Calculated properties

Calculations on hexagonal gallium phosphide with the relaxation of a second structure type (r²SCAN+rVV10) yield a ΔE_g (DFT, original phase → rock salt) of -1.73 eV and a change in volume ΔV/V_0 upon conversion to the B1 (rock salt) phase of -17.3 %.